Computed values

Calculations on sinoite (Si₂ON₂) with AM05 yield a cell volume of 240.4 Å³ and a number of atoms in the cell of 20. With PBE, we obtain for EuGe2-type BaSi₂ a unit cell volume (3 atoms) of 76.86 Å³. With r²SCAN-L, we obtain for Al1 Ga1 Mg1 (space group Imma) a cell volume of 215.4 Å³ and a number of formula units Z of 4. Calculations on diaspore (HAlO₂) with PET-MAD-S 1.6 (machine-learned potential) yield a cell volume V of 117.7 Å³ and a number of atoms in the cell of 16. With r2SCAN, we obtain for Ca1 Sn2 Y2 (space group P4/mbm) a cell volume (Z = 2) of 289.8 Å³. With PET-OMAD-S (machine-learned potential), we obtain for Al1 As3 Ga2 (space group P3m1) a cell volume (6 atoms) of 136.7 Å³. With PBE, we obtain for TbH2 (space group Fm-3m) a unit cell volume of 144.1 Å³ and a number of atoms in the cell of 12. Calculations on Ca1 Cl3 Tl1 (space group Pnma) with r²SCAN+rVV10 yield a unit cell volume (Z = 4) of 569.0 Å³. With PBEsol, we obtain for Co2 P1 Sb1 Zr2 (space group R3m) a cell volume V (hexagonal axes) of 298.4 Å³ and a number of formula units Z of 3. With r2SCAN, we obtain for Br2 Cl4 Rb2 Sn1 (space group I4/mmm) a unit cell volume of 560.7 Å³, a number of formula units Z of 2 and a volume per atom of 31.15 Å³. With PET-OMat-S (machine-learned potential), we obtain for Nb3W3Mo2 (space group Immm) a volume of the unit cell of 267.9 Å³ and a number of atoms in the cell of 16. With r2SCAN, we obtain for U2 W1 (space group I4/mmm) a cell volume of 113.3 Å³, a number of formula units Z of 2 and a volume per atom of 18.88 Å³.